DFT results

Crystal & Space group & Theory & Result \\
\hline
Rb2AgAsO4 & #11 & PBEsol & unit cell volume (16 atoms) 280.9 Å³ \\
Ni4Ag3In3 & #10 & MACE-MPA-0 (machine-learned potential) & unit cell volume (10 atoms) 173.8 Å³ \\
Au2ZnGa2 & #164 & r²SCAN+D3(BJ)-ATM+SOC & unit cell volume 87.49 Å³; number of atoms in the cell 5 \\
BaH2GeO4 & I-42d & SevenNet-l3i5 (machine-learned potential) & unit cell volume (32 atoms) 423.4 Å³ \\
Ba2CaGaO & #123 & WC & unit cell volume 140.1 Å³; number of atoms in the cell 5 \\
Mg5Zn2S7 & #71 & SevenNet-l3i5 (machine-learned potential) & unit cell volume 493.0 Å³; number of atoms in the cell 28 \\
Ti5Pt4Au & #123 & HSE12s & unit cell volume (10 atoms) 153.6 Å³ \\
La4In4SeS & C2/m & SevenNet-l3i5 (machine-learned potential) & unit cell volume 588.1 Å³; number of atoms in the cell 20; volume per atom 29.40 Å³ \\
Pb3SrTa2O9 & #176 & r²SCAN & unit cell volume (30 atoms) 479.5 Å³ \\
ZnO & P42/mnm & PW91 & unit cell volume (Z = 4) 101.4 Å³ \\
NbWRu2Co2 & #44 & HSE06 & unit cell volume 168.2 Å³; number of atoms in the cell 12 \\
YAG (Y3Al5O12) & Ia-3d & HSE06+D3 & unit cell volume 1688 Å³; number of atoms in the cell 160; volume per atom 10.55 Å³ \\
defect chalcopyrite ZnIn2Se4 & - & PET-OMAD-S (machine-learned potential) & unit cell volume (Z = 2) 370.4 Å³; volume per atom 26.46 Å³ \\
InGaSeTe & #186 & r²SCAN+rVV10 & unit cell volume 240.0 Å³; number of formula units Z 2 \\
V2Fe3Ge & #194 & r²SCAN & unit cell volume (12 atoms) 154.9 Å³ \\
Mg3Rh4Al & P4/mmm & r²SCAN & unit cell volume (Z = 1) 114.5 Å³ \\